Simulation summary

rVV10 run on AlSnTe3 (P-31m, #162), +2% (0001) biaxial strain, out-of-plane dimension fixed finished: lowest zone-center optical phonon frequency (negative if imaginary) = 23.87 cm⁻¹
PBEsol run on Ba4Cu2Sb3P (Cm, #8) finished: lowest zone-center optical phonon frequency (negative if imaginary) = 52.65 cm⁻¹
PET-OMat-S (machine-learned potential) run on Ti5Mo4Cu (P4/mmm) finished: lowest zone-center optical phonon frequency (negative if imaginary) = 10.87 cm⁻¹
PBEsol run on GeSi7C2 (R3m, #160) finished: lowest zone-center optical phonon frequency (negative if imaginary) = 75.28 cm⁻¹
r²SCAN run on MgZn4Se5 (I-4m2, #119), biaxial ε∥ = -1.5%, (001) plane finished: lowest zone-center optical phonon frequency (negative if imaginary) = 47.82 cm⁻¹, average ε∞ = 5.891, isotropically averaged refractive index n(λ → ∞) = 2.427, linear birefringence (e-ray index minus o-ray index) = -0.005
PET-OMat-S (machine-learned potential) run on In5AlN4As2 (P3m1, #156) finished: lowest zone-center optical phonon frequency (negative if imaginary) = 23.83 cm⁻¹
HSE03 run on PdNiAuIn (Pmmm, #47), -3% (001) biaxial strain, out-of-plane dimension fixed finished: lowest zone-center optical phonon frequency (negative if imaginary) = 101.0 cm⁻¹
PBEsol run on Ag2AlF5 (Immm, #71) finished: lowest zone-center optical phonon frequency (negative if imaginary) = 75.10 cm⁻¹, average ε∞ = 2.926, isotropically averaged refractive index n(λ → ∞) = 1.710